{"compound": "ordered Sn0.5Ge0.5O2", "space_group": "P21/c, #14", "method": "r²SCAN+rVV10", "unit cell volume [Å³]": 126.7, "number of atoms in the cell": 12}
{"compound": "Fe2UP2", "space_group": "P4/nmm, #129", "method": "MACE-MPA-0 (machine-learned potential)", "unit-cell volume [Å³]": 134.1, "number of formula units Z": 2}
{"compound": "Zn2Ru4TiGe", "space_group": "P4/mmm, #123", "method": "DFT-PBEsol", "volume of the conventional unit cell (8 atoms) [Å³]": 107.3}
{"compound": "PtLa4Se3", "space_group": "R-3m, #166", "method": "r²SCAN+rVV10", "volume of the unit cell (hexagonal axes, 24 atoms) [Å³]": 678.7, "volume per atom [Å³]": 28.28}
{"compound": "SbVBr8", "space_group": "P2, #3", "method": "SevenNet-l3i5+D3(BJ) (machine-learned potential)", "cell volume (Z = 1) [Å³]": 306.0}
{"compound": "Gd20O37", "space_group": "C2/m, #12", "method": "r²SCAN+rVV10", "volume of the conventional unit cell [Å³]": 1537, "number of atoms in the cell": 114}
{"compound": "AuCs5O2Te", "space_group": "P4/mmm, #123", "method": "LAK", "conventional cell volume [Å³]": 362.9, "number of atoms in the cell": 9}
{"compound": "fluorite-type cobalt disilicide", "method": "DFT-PBE", "volume of the unit cell [Å³]": 153.9, "number of formula units Z": 4, "volume per atom [Å³]": 12.82}
{"compound": "Mn2PdCo5", "space_group": "R3m, #160", "method": "DFT-PBEsol", "cell volume V (hexagonal axes) [Å³]": 264.6, "number of formula units Z": 3}
{"compound": "C6H14F4HfN2O2", "space_group": "C2/c, #15", "method": "r²SCAN+rVV10", "cell volume (Z = 4) [Å³]": 1056}
{"compound": "Cu4Sr3Ge4", "space_group": "Immm, #71", "method": "DFT-r2SCAN", "unit cell volume [Å³]": 458.9, "number of formula units Z": 2}
{"compound": "TlZr2", "space_group": "I4/mmm, #139", "method": "optB88-vdW", "cell volume [Å³]": 137.6, "number of atoms in the cell": 6}
{"compound": "rock-salt TiN", "space_group": "Fm-3m", "method": "DFT-r2SCAN", "volume of the unit cell (8 atoms) [Å³]": 75.82}
{"compound": "Zn3CdTe4", "space_group": "Pmm2, #25", "method": "DFT (LDA)", "unit-cell volume [Å³]": 230.3, "number of formula units Z": 1}
{"compound": "GaB2AsSb2", "space_group": "P3m1, #156", "method": "DFT-PBE", "unit cell volume [Å³]": 121.5, "number of atoms in the cell": 6, "volume per atom [Å³]": 20.25}
{"compound": "GeSiN2O", "space_group": "Cm", "method": "DFT-r2SCAN", "unit cell volume [Å³]": 129.5, "number of atoms in the cell": 10}